First-principles data

When HfCu2Au8 (C2/m) is calculated with r2SCAN, the average Hf Bader charge is 1.97 e, the average Cu Bader charge is 0.38 e and the average Au Bader charge is -0.34 e. We ran r2SCAN on ScMg2Ni (Cmcm) and found that its average Sc Bader charge is 1.30 e and its average Ni Bader charge is -3.36 e. When Y3IrC4 (C2/m) is calculated with r2SCAN, the average Y Bader charge is 1.74 e, the average Ir Bader charge is -0.83 e and the average C Bader charge is -1.10 e. We ran r2SCAN+rVV10 on LaIn2Bi (P4/mmm) and found that its average La Bader charge is 1.31 e, its average In Bader charge is -0.27 e and its average Bi Bader charge is -0.77 e. We ran r2SCAN+rVV10 on Cs7Fe4S8 (Cc) and found that its average Cs Bader charge is 0.79 e, its average Fe Bader charge is 0.95 e and its average S Bader charge is -1.16 e. We ran r2SCAN on BaAu6Si (R-3m) and found that its average Ba Bader charge is 1.45 e, its average Au Bader charge is -0.44 e and its average Si Bader charge is 1.20 e. When In2ZrBr2Cl4 (C2/m) is calculated with r2SCAN+rVV10, the average In Bader charge is 0.83 e, the average Zr Bader charge is 2.38 e, the average Br Bader charge is -0.63 e and the average Cl Bader charge is -0.69 e. When La4Ni13C4 (Cmmm) is calculated with r2SCAN, the average La Bader charge is 1.43 e, the average Ni Bader charge is -0.14 e and the average C Bader charge is -0.98 e. When NbNiB (C2/m) is calculated with r2SCAN, the average Nb Bader charge is 1.33 e, the average Ni Bader charge is -0.43 e and the average B Bader charge is -0.91 e. When K6OS2 (P21/c) is calculated with r2SCAN+rVV10, the average K Bader charge is 0.76 e, the average O Bader charge is -1.48 e and the average S Bader charge is -1.55 e. We ran r2SCAN+rVV10 on Cs2Tl2Se3 (C2/m) and found that its average Cs Bader charge is 0.79 e, its average Tl Bader charge is 0.53 e and its average Se Bader charge is -0.88 e. When NpMgPd6 (P4/mmm) is calculated with r2SCAN, the average Np Bader charge is 1.53 e, the average Mg Bader charge is 1.61 e and the average Pd Bader charge is -0.52 e. When tetragonal BaTiO3 (P4mm) is calculated with r2SCAN, the average Ba Bader charge is 1.58 e, the average Ti Bader charge is 2.30 e and the average O Bader charge is -1.29 e. When SmOF (Pnma) is calculated with r2SCAN, the average Sm Bader charge is 2.23 e, the average O Bader charge is -1.38 e and the average F Bader charge is -0.85 e. We ran r2SCAN+rVV10 on Na2Ca2US6 (C2/m) and found that its average Na Bader charge is 0.87 e, its average Ca Bader charge is 1.51 e, its average U Bader charge is 2.21 e and its average S Bader charge is -1.16 e. When Zr2RuGa3 (P63/mmc) is calculated with r2SCAN, the average Zr Bader charge is 1.28 e, the average Ru Bader charge is -1.35 e and the average Ga Bader charge is -0.40 e. We ran r2SCAN+U on V5O4(BO3)2 (P21212) and found that its average V Bader charge is 1.87 e, its average B Bader charge is 2.42 e and its average O Bader charge is -1.42 e. When Chevrel-phase MnMo6Se8 (R-3) is calculated with r2SCAN, the average Mn Bader charge is 1.19 e, the average Mo Bader charge is 0.84 e and the average Se Bader charge is -0.78 e. We ran r2SCAN on ScZr2AlC (P4/mmm) and found that its average Sc Bader charge is 1.49 e, its average Zr Bader charge is 1.30 e, its average Al Bader charge is -1.70 e and its average C Bader charge is -2.39 e. When Ce6B2C3Br3 (P2/m) is calculated with r2SCAN, the average Ce Bader charge is 1.50 e, the average B Bader charge is -0.03 e, the average C Bader charge is -2.17 e and the average Br Bader charge is -0.81 e. When SrHfRh2 (P4/mmm) is calculated with r2SCAN, the average Sr Bader charge is 1.21 e, the average Hf Bader charge is 1.68 e and the average Rh Bader charge is -1.45 e. We ran r2SCAN on HfNb2Si2 (P4/mbm) and found that its average Hf Bader charge is 1.20 e, its average Nb Bader charge is 0.66 e and its average Si Bader charge is -1.26 e. We ran r2SCAN on V4AuGa (Cmmm) and found that its average V Bader charge is 0.53 e, its average Au Bader charge is -1.53 e and its average Ga Bader charge is -0.60 e. We ran r2SCAN+U on Na4FeO4 (P-1) and found that its average Na Bader charge is 0.86 e, its average Fe Bader charge is 1.74 e and its average O Bader charge is -1.30 e. When Sc4Cu3Au (Pmmm) is calculated with r2SCAN, the average Sc Bader charge is 1.54 e, the average Cu Bader charge is -1.42 e and the average Au Bader charge is -1.88 e. When CsSmS2 (P63/mmc) is calculated with r2SCAN+rVV10, the average Cs Bader charge is 0.78 e, the average Sm Bader charge is 1.96 e and the average S Bader charge is -1.37 e. We ran r2SCAN on La3AuGe3 (Imm2) and found that its average La Bader charge is 1.41 e, its average Au Bader charge is -1.20 e and its average Ge Bader charge is -1.01 e. We ran r2SCAN on Sr2ScAsO6 (Fm-3m) and found that its average Sr Bader charge is 1.63 e, its average Sc Bader charge is 2.08 e, its average As Bader charge is 2.91 e and its average O Bader charge is -1.37 e. When Li2Sr2AsP (P-6m2) is calculated with r2SCAN, the average Li Bader charge is 0.85 e, the average Sr Bader charge is 1.40 e, the average As Bader charge is -2.24 e and the average P Bader charge is -2.26 e. When Tl2HgIn2Cl6 (P-1) is calculated with r2SCAN+rVV10, the average Tl Bader charge is 0.76 e, the average Hg Bader charge is 0.03 e, the average In Bader charge is 1.19 e and the average Cl Bader charge is -0.65 e. We ran r2SCAN on Gd2B3C2 (Cmmm) and found that its average Gd Bader charge is 1.61 e, its average B Bader charge is 0.68 e and its average C Bader charge is -2.63 e. When La2Ga3Al2 (Cmcm) is calculated with r2SCAN, the average La Bader charge is 1.34 e, the average Ga Bader charge is -1.12 e and the average Al Bader charge is 0.34 e.